Computed values

1. orthorhombic SiS2 (Ibam), biaxially strained by -3% in the (010) plane: HSE06+D3 maximum distance from Si to its first-shell neighbors 2.115 Å, lattice strain Δd/d_0 of the (010) planes 2.138 %